First-principles data

crystal  system  functional  net spin magnetic moment m_s at defect charge 0 [μ_B]
GaSb (gallium(III) antimonide)  Te(Sb)–Be(Ga) center  hybrid DFT (HSE06)  0